Calculations on Rb<sub>3</sub>AgCo<sub>2</sub>Cl<sub>8</sub> (rubidium silver cobalt chloride) in P-3m1 with r2SCAN+U+rVV10 yield a magnetic moment of 0.00 μB per formula unit.

With r2SCAN, we obtain for Cr2MnZnN in Amm2 a magnetic moment of 0.00 μB/formula unit.

With r2SCAN, we obtain for GdCuGe (gadolinium copper germanide) in P6<sub>3</sub>/mmc (remark: other calculations of this phase find no net moment) a total moment μ<sub>tot</sub> of 7.08 μB per formula unit.

Calculations on intermetallic Ni<sub>3</sub>Cu<sub>4</sub> in C2/m with PBEsol+SOC yield a net magnetic moment per f.u. of 0.40 Bohr magnetons.

Calculations on CoPt4Cu3 in P1 with r2SCAN (remark: another spin order may be lower) yield a total magnetic moment of 2.50 μB/formula unit.

Calculations on intermetallic CeLi<sub>2</sub>In in Fm-3m with AM05+SOC (remark: another spin order may be lower) yield a total magnetic moment of 0.87 μB/formula unit.

Calculations on ScMnNiRh in Pmmm with r2SCAN (remark: another spin order may be lower) yield a total spin moment per formula unit of 4.64 μB.

Calculations on HfWN2 in Pnma with r2SCAN yield a net magnetic moment of 0.00 μB/formula unit.